Formula; Space group; System; Method; Remark; Result
Cu₃K₃P₂; No. 166; -; r²SCAN with spin–orbit coupling; The undoped crystal's own electrons and holes change the coefficient by 10 μV/K or more up to 10¹⁸ per cm³ at 900 K, and the second set's often at heavier doping and lower temperature too. Those values hang on the gap, and on giving electrons and holes the same relaxation time. r2SCAN usually makes a gap too narrow. HSE06 gives these bands a gap of 2.08 eV; intrinsic carrier conc. (T = 900 K) 4e+16 cm^-3
InY₃; No. 71; -; r2SCAN; -; ΔE_f -0.3 eV/atom
Ba₂GeO₂S₂; No. 11; electrons; r²SCAN with spin–orbit coupling; -; "Seebeck coefficient (1e+18 cm⁻³ doping, 300 K) -446 μV K⁻¹; Seebeck coefficient (1e+19 cm⁻³ doping, 300 K) -253 μV K⁻¹; Seebeck coefficient (1e+20 cm⁻³ doping, 300 K) -93 μV K⁻¹; Seebeck coefficient (1e+21 cm⁻³ doping, 300 K) -34 μV K⁻¹"
Al₂BaP₂; No. 14; temperature: 600 K; r2SCAN; -; "frequency at 50% cumulative lattice thermal conductivity for 100 nm grains 44 cm⁻¹; frequency at 90% cumulative lattice thermal conductivity for 100 nm grains 178 cm⁻¹"
AlZrSc₂O; No. 123; -; r2SCAN; -; DOS at the Fermi level 0.60 per eV per atom
Bi₃Pd₁₂Sc; No. 123; -; r2SCAN; -; "Sc 3d partial density of states at the Fermi level per eV per Sc atom 0.27; Pd 4d partial density of states at the Fermi level per eV per Pd atom 0.38; Bi 6s partial density of states at the Fermi level per eV per Bi atom 0.047; Bi 6p partial density of states at the Fermi level per eV per Bi atom 0.86"
Na₃CoC₂O₆Cl; No. 203; -; r²SCAN+U; -; "convex hull distance ΔE_hull 0.0 meV atom⁻¹; ρ 2.75 g cm⁻³"
BaRbAs₃; No. 12; -; r²SCAN+rVV10; -; "effective mass of electrons along the crystallographic b axis 0.59 m_0; electron m* at 9° relative to the c axis 0.78 m_0; m_n* at 9° to the bc-plane normal 2.9 m_0"
Na2LiWO3H3; R3; -; DSH; -; computed smallest direct gap 6.406 eV
Au₂AgBa₆N; No. 146; -; r2SCAN; -; electronic density of states N(E_F) with SO coupling 0.72 per eV per atom
Be₂MgS₃; No. 156; -; HSE06; -; ΔE_f -1.2 eV/atom
Cr2RhB2; Immm; -; r2SCAN; -; "wavelength of the reflectance dip 630 nm; reflectance R(λ_dip) 53 %"
Zn₃Au₄Mn₂; No. 12; -; r2SCAN; -; logarithmic derivative of the magnetic moment with respect to volume 0.31
FeAuI₄; No. 82; at the lattice parameters of AgFeI₄; HSE06; -; computed band gap 1.3 eV
InPd₅; No. 155; -; PBEsol; -; ΔE_f -0.3 eV/atom
Mg₂P₂Se₆; No. 148; chlorine-on-selenium substitution (ClSe), at the defect's most favorable μ limit; r²SCAN+rVV10 with HSE06 band edges; -; "formation energy at the VBM for charge state +1 0.34 eV; formation energy at the VBM for charge state 0 1.39 eV; formation energy at the VBM for charge state -1 2.75 eV"
Al₂NiCuAg₄Te₈; No. 5; -; LDA; -; density of states N(E) averaged over approximately E_F ± 0.4 eV 0.594 states/eV per atom
C6H4AgNO2; P21/c; -; r²SCAN+rVV10; -; "elastic modulus c44 3.6 GPa; elastic modulus c55 15.4 GPa; elastic modulus c66 4.3 GPa; elastic modulus c15 6.8 GPa; elastic modulus c25 -0.1 GPa; elastic modulus c35 7.9 GPa"
LaAcB₂O₆; No. 15; -; r2SCAN; -; "occupation n_5d per La atom 1.1; occupied La 5d band center relative to the valence band maximum -3.04 eV; occupation n_4f per La atom 0.2; occupied La 4f band center relative to the valence band maximum -1.90 eV; occupation n_6d per Ac atom 1.0; occupied Ac 6d band center relative to the valence band maximum -2.75 eV"
SnTh₃N₃; No. 12; -; r2SCAN; -; "main component V_zz of the EFG tensor at Sn -22.3 ×10²¹ V/m²; EFG asymmetry parameter η at the Sn site 0.48"
NbAg₃Te₂Se₂; No. 35; -; r²SCAN with spin–orbit coupling; -; "valence-band spin splitting Δ_v 18 meV; VB spin-splitting coefficient α 0.32 eV Å; energy separation of the spin-split conduction bands 0.00 meV"
PdTi₂Si₂; No. 71; -; PET-OMAD-S (machine-learned potential); -; compression modulus 151 GPa
H₃OVF₆; No. 2; -; r²SCAN+rVV10; -; "main component V_zz of the EFG tensor at V -0.33 ×10²¹ V/m²; EFG asymmetry parameter η at the V site 0.29; abs(C_Q) for V 0.413 MHz; highest pure quadrupole resonance frequency of vanadium 0.088 MHz; main component V_zz of the EFG tensor at O -15.0 ×10²¹ V/m²; EFG asymmetry parameter η at the O site 0.03"
Cu₂Au₃; No. 12; (0 0 1) facet, 13.4 Å slab; HSE06; -; density of states N(E) averaged over approximately E_F ± 0.2 eV 0.249 states/eV per atom
PdRhFe₂; No. 123; -; r2SCAN; -; "magnetisation μ_0M 1.68 T; spin polarization P at the Fermi energy -59 %"
Ga₅Rh₂La₅; No. 12; -; r2SCAN; -; computed band gap 0.0 eV
Co₄CaSi₆; No. 121; -; r2SCAN; -; "volume-normalised absorption cross-section of a small spherical particle in water over 400–700 nm 7.8 μm²/μm³; volume-normalised absorption cross-section of a small spherical particle in water over 700–1350 nm 3.5 μm²/μm³"
Ca2Rh4GeAs3; P-4m2; -; r2SCAN; -; "ħω_p (intraband, unscreened) 3.74 eV; minimum Drude plasma frequency over polarization directions 2.29 eV; lowest-energy plasmon 17.87 eV; plasmonic figure of merit −ε′/ε″ at 633 nm 0.57; α_s (opaque sample) 41 %; T_lum (film thickness 10 nm) 39 %"
Zn₂CdMg₂Te₅; No. 119; -; r²SCAN+rVV10 and r²SCAN; -; "α_e 0.394; polaronic binding energy of a conduction electron 11 meV; polaron-renormalized electron effective mass 0.16 m_0; Frohlich coupling strength for holes 0.804; hole-polaron binding energy E_b 22 meV; hole polaron effective mass 0.63 m_0"
Mo₃La₂O₁₂; No. 15; -; r2SCAN; -; static ε_r 12
LiSi; No. 88; electrons; HSE06 with spin–orbit coupling; -; "Seebeck coefficient (1e+18 cm⁻³ doping, 300 K) -451 μV K⁻¹; Seebeck coefficient (1e+19 cm⁻³ doping, 300 K) -272 μV K⁻¹; Seebeck coefficient (1e+20 cm⁻³ doping, 300 K) -117 μV K⁻¹; Seebeck coefficient (1e+21 cm⁻³ doping, 300 K) -43 μV K⁻¹"
Zn₆Co₅Mn; No. 71; -; r2SCAN; -; "average Bader volume of Mn 11.9 Å^3; average Bader volume of Co 12.5 Å^3; average Bader volume of Zn 12.4 Å^3"